- amorphous Sn39In38Hf23 oxide: DFT (r2SCAN) (remark: a learned potential made the glass) static k value 17.331
- amorphous Sb15Se51S34: r2SCAN+rVV10 (remark: a learned potential made the glass) ε_static 14.3
- As27Te29S27Se17 glass: DFT (r2SCAN) (remark: a learned potential made the glass) static k value 15.319
- amorphous In85W10Al5 oxide: DFT (r2SCAN) (remark: a learned potential made the glass) static k value 16.469
- amorphous Hf43Si26Al25Zr6 oxide: DFT (r2SCAN) (remark: a learned potential made the glass) static k value 11.509
- Ge37Se57Te6 glass: DFT (r2SCAN) (remark: a learned potential made the glass) static k value 10.954
- 58.6SiO2–23ZrO2–13.6GeO2–4.7Al2O3 glass (mol%): DFT (r2SCAN) (remark: a learned potential made the glass) static k value 6.604
- Hf0.56Zr0.36Sr0.08O0.862N0.705 glass: DFT (r2SCAN) (remark: a learned potential made the glass) static k value 26.755
- amorphous Si78Mg22 oxide: DFT (r2SCAN) (remark: a learned potential made the glass) static k value 4.68
- Si0.51Al0.49O0.685N0.713 glass: DFT (r2SCAN) (remark: a learned potential made the glass) static k value 8.073
- Si0.75B0.13Al0.12O1.458N0.278 glass: DFT (r2SCAN) (remark: a learned potential made the glass) static k value 4.358
- amorphous In53Ga37Si10 oxide: DFT (r2SCAN) (remark: a learned potential made the glass) static k value 13.471